First-principles data

crystal	symmetry	system	theory	result	measured
V2Rh5Ir	Amm2	-	r2SCAN	distance to the convex hull 0.0 meV atom⁻¹; E_coh per atom 5.91 eV per atom; total density of states (TDOS) at EF 0.53 per eV per atom; band-structure Sommerfeld coefficient γ_band 10.00 mJ/(mol K²); theoretical density 12.46 g/cc; formation energy with SOC -0.450 eV per atom	-
NiV2Se6	C2/m	-	PBEsol+DMFT	linear specific heat coefficient γ 7.704 mJ/(mol K²)	-
Ti3Ni4Ge2Si2	Immm	-	r2SCAN	distance to the convex hull 12 meV atom⁻¹; E_coh per atom 5.25 eV per atom; total density of states (TDOS) at EF 0.15 per eV per atom; band-structure Sommerfeld coefficient γ_band 3.8 mJ/(mol K²); theoretical density 6.64 g/cc	-
wurtzite MgTe	P63mc	-	PET-OMAD-S (machine-learned potential)	entropy at 298.15 K 78.30 J/(mol K)	standard entropy 74.5 J/(mol K) (hexagonal, 298 K)
MnNi15Al4	P4/mmm	-	r2SCAN	distance to the convex hull 5 meV atom⁻¹; E_coh per atom 4.74 eV per atom; total density of states (TDOS) at EF 0.52 per eV per atom; band-structure Sommerfeld coefficient γ_band 24.6 mJ/(mol K²); theoretical density 7.87 g/cc	-
LaAu4GaAl8	I4/mmm	-	r2SCAN	distance to the convex hull 0.0 meV atom⁻¹; E_coh per atom 4.10 eV per atom; total density of states (TDOS) at EF 0.27 per eV per atom; band-structure Sommerfeld coefficient γ_band 9.0 mJ/(mol K²); theoretical density 7.60 g/cc; formation energy with SOC -0.627 eV per atom	-
MgRhTe	F-43m	-	r2SCAN	distance to the convex hull 107 meV atom⁻¹; E_coh per atom 3.74 eV per atom; total density of states (TDOS) at EF 0.49 per eV per atom; band-structure Sommerfeld coefficient γ_band 3.48 mJ/(mol K²); theoretical density 7.04 g/cc; formation energy with SOC -0.589 eV per atom	-
Y6GaAl2	Immm	-	r2SCAN	distance to the convex hull 43 meV atom⁻¹; E_coh per atom 4.22 eV per atom; total density of states (TDOS) at EF 0.52 per eV per atom; band-structure Sommerfeld coefficient γ_band 11.16 mJ/(mol K²); theoretical density 4.39 g/cc	-
Mg2RhGa6	P-3m1	-	r2SCAN	distance to the convex hull 61 meV atom⁻¹; E_coh per atom 3.13 eV per atom; total density of states (TDOS) at EF 0.32 per eV per atom; band-structure Sommerfeld coefficient γ_band 6.84 mJ/(mol K²); theoretical density 6.14 g/cc	-
Ni3Fe2V(PO4)6	R3	-	r2SCAN+U	distance to the convex hull 109 meV atom⁻¹; total density of states (TDOS) at EF 0.18 per eV per atom; band-structure Sommerfeld coefficient γ_band 15.5 mJ/(mol K²); theoretical density 3.59 g/cc	-
Fe5B2Si	I4/mcm	+1.6% strain applied along the [100] axis	PBEsol+DMFT	linear specific heat coefficient γ 96.48 mJ/(mol K²)	-
MgMnVF6	P42nm	-	r2SCAN+U	heat capacity at 50 K and constant volume 27.9 J/(mol K); heat capacity at 100 K and constant volume 83.7 J/(mol K); heat capacity at 200 K and constant volume 157.5 J/(mol K); heat capacity at 298 K and constant volume 189.0 J/(mol K); heat capacity at 600 K and constant volume 214.2 J/(mol K); heat capacity at 1000 K and constant volume 220.5 J/(mol K)	-
Co5Be3GeSi	R3m	-	r2SCAN, harmonic	vib. entropy (298 K, r2SCAN) 189 J/(mol K); r2SCAN maximum zone-center phonon frequency without the nonanalytic correction 511 cm⁻¹; max. imag. phonon freq. (r2SCAN, listed as negative, 0 if none) 0 cm⁻¹; frequency of the lowest-lying optic mode at the Brillouin-zone centre (r²SCAN, imaginary taken as negative) 83 cm⁻¹; r²SCAN mean phonon frequency 317 cm⁻¹; E_ZPE (r2SCAN) 59.0 meV atom⁻¹	-
Ta2W3	-	(001)-oriented film, ~8 Å thick ({100} of the parent cubic lattice), outermost W replaced by Nb	PBEsol+DMFT	linear specific heat coefficient γ 16.240 mJ/(mol K²)	-
Dy2Ru2O7	Fd-3m	-	r2SCAN	heat capacity at 50 K and constant volume 33 J/(mol K); heat capacity at 100 K and constant volume 86 J/(mol K); heat capacity at 200 K and constant volume 167 J/(mol K); heat capacity at 298 K and constant volume 212 J/(mol K); heat capacity at 600 K and constant volume 255 J/(mol K); heat capacity at 1000 K and constant volume 267 J/(mol K)	-
TiTaW2	F-43m	(110) slab, d_slab = 4.5 Å	PBEsol+DMFT	linear specific heat coefficient γ 14.180 mJ/(mol K²)	-
Ca2Ga2Al5	P4/mmm	-	r2SCAN	distance to the convex hull 86 meV atom⁻¹; E_coh per atom 3.35 eV per atom; total density of states (TDOS) at EF 0.31 per eV per atom; band-structure Sommerfeld coefficient γ_band 6.57 mJ/(mol K²); theoretical density 3.32 g/cc	-
Fe7Re6	R-3m	-	PBEsol+DMFT	linear specific heat coefficient γ 69.99 mJ/(mol K²)	-
ordered Li3Mg1.5Zn0.5	P21/m	-	r2SCAN	distance to the convex hull 21 meV atom⁻¹; E_coh per atom 1.66 eV per atom; total density of states (TDOS) at EF 0.39 per eV per atom; band-structure Sommerfeld coefficient γ_band 4.60 mJ/(mol K²); theoretical density 1.59 g/cc	-
HfTiVN4	Cmc21	-	PBEsol+DMFT	linear specific heat coefficient γ 5.873 mJ/(mol K²)	-
Zn3MnTe4	P-43m	-	r2SCAN+rVV10	heat capacity at 50 K and constant volume 84.0 J/(mol K); heat capacity at 100 K and constant volume 148.0 J/(mol K); heat capacity at 200 K and constant volume 184.0 J/(mol K); heat capacity at 298 K and constant volume 192.0 J/(mol K); heat capacity at 600 K and constant volume 197.6 J/(mol K); heat capacity at 1000 K and constant volume 199.2 J/(mol K)	-
Ba2SrAu2	P4/mbm	-	r2SCAN	distance to the convex hull 16 meV atom⁻¹; E_coh per atom 3.20 eV per atom; total density of states (TDOS) at EF 0.71 per eV per atom; band-structure Sommerfeld coefficient γ_band 8.30 mJ/(mol K²); theoretical density 6.98 g/cc; formation energy with SOC -0.653 eV per atom	-
Ni7Pt5	P1	-	r2SCAN	distance to the convex hull 39 meV atom⁻¹; E_coh per atom 5.16 eV per atom; total density of states (TDOS) at EF 0.79 per eV per atom; band-structure Sommerfeld coefficient γ_band 22.4 mJ/(mol K²); theoretical density 14.91 g/cc; formation energy with SOC -0.073 eV per atom	-
K2MgH4	I4/mmm	-	r2SCAN	vibrational entropy at 50 K 9.8 J/(mol K); vibrational entropy at 100 K 36.4 J/(mol K); vibrational entropy at 200 K 81.2 J/(mol K); vibrational entropy at 298 K 118.3 J/(mol K); vibrational entropy at 600 K 207.2 J/(mol K); vibrational entropy at 1000 K 287.0 J/(mol K)	-
Zr2Au3	P4/nmm	-	r2SCAN	distance to the convex hull 20 meV atom⁻¹; E_coh per atom 4.96 eV per atom; total density of states (TDOS) at EF 0.41 per eV per atom; band-structure Sommerfeld coefficient γ_band 4.80 mJ/(mol K²); theoretical density 13.36 g/cc; formation energy with SOC -0.656 eV per atom	-
MgCoNi14	Amm2	-	r2SCAN	distance to the convex hull 68 meV atom⁻¹; E_coh per atom 4.44 eV per atom; total density of states (TDOS) at EF 1.10 per eV per atom; band-structure Sommerfeld coefficient γ_band 41.6 mJ/(mol K²); theoretical density 8.68 g/cc	-
PtS-type platinum(II) oxide (PtO)	-	-	PBEsol	lowest zone-centre optic mode frequency (negative when imaginary) 136.2 cm⁻¹; orientation-averaged linear thermal expansion coefficient αL(300 K) 4.785 10⁻⁶/K; linear thermal expansion coefficient perpendicular to the c axis at 300 K 3.280 10⁻⁶/K; CTE ∥ c at 300 K 7.795 10⁻⁶/K; thermodynamic Grüneisen parameter γth at 300 K 1.200; Cp at 300 K 38.02 J/(mol K)	-
MgPt2Al	P4/mmm	-	r2SCAN	lowest zone-centre optic mode frequency (negative when imaginary) 86.06 cm⁻¹; orientation-averaged linear thermal expansion coefficient αL(300 K) 11.04 10⁻⁶/K; thermodynamic Grüneisen parameter γth at 300 K 2.240; Cp at 300 K 94.28 J/(mol K); entropy at 298.15 K 128.40 J/(mol K)	-
MgRh4Sn2	R-3m	-	r2SCAN	distance to the convex hull 78 meV atom⁻¹; E_coh per atom 4.75 eV per atom; total density of states (TDOS) at EF 0.37 per eV per atom; band-structure Sommerfeld coefficient γ_band 6.09 mJ/(mol K²); theoretical density 9.56 g/cc; formation energy with SOC -0.459 eV per atom	-
CdBeO2	Pca21	-	PET-MAD, harmonic, on a structure that the potential relaxed and DFT didn't	upper-to-lower edge frequency ratio of the lowest phonon band gap (machine-learning potential, 1 if no gap) 1; ZPE (MLIP) 78.0 meV atom⁻¹; vibrational entropy at 298 K from a machine-learning potential 69.6 J/(mol K)	-
ScMo2Al4	I4/mmm	(101) surface, 4.1 Å film	PBEsol+DMFT	linear specific heat coefficient γ 13.055 mJ/(mol K²)	-
MgSi16O32	P2/m	-	r2SCAN	vibrational entropy at 50 K 78 J/(mol K); vibrational entropy at 100 K 216 J/(mol K); vibrational entropy at 200 K 500 J/(mol K); vibrational entropy at 298 K 755 J/(mol K); vibrational entropy at 600 K 1377 J/(mol K); vibrational entropy at 1000 K 1931 J/(mol K)	-